{"compound": "orthorhombic LaTaO4", "method": "SevenNet-l3i5+D3(BJ) (machine-learned potential)", "unit cell volume (Z = 4) [Å³]": 329.1}